First-principles data

PdPS (space group No. 198) by PET-OMat-S (machine-learned potential) → vL (polycrystal) 5.259 km s⁻¹, vt (polycrystal) 2.646 km s⁻¹, elastic Debye temperature θD 344.4 K
InCuNiHf (space group No. 216) by PET-OMAD-S (machine-learned potential) → vL (polycrystal) 4.340 km s⁻¹, vt (polycrystal) 2.203 km s⁻¹, elastic Debye temperature θD 296.2 K
Rh3Si (space group No. 123) by DFT-PBEsol → vL (polycrystal) 6.104 km s⁻¹, vt (polycrystal) 3.176 km s⁻¹, elastic Debye temperature θD 448.6 K
Ga2IrRu (space group No. 123) by DFT-r2SCAN → vL (polycrystal) 5.435 km s⁻¹, vt (polycrystal) 2.910 km s⁻¹, elastic Debye temperature θD 405.0 K
Co2Ru2YLaB4 (space group No. 21) by DFT-HSE06 → vL (polycrystal) 5.758 km s⁻¹, vt (polycrystal) 3.273 km s⁻¹, elastic Debye temperature θD 451.0 K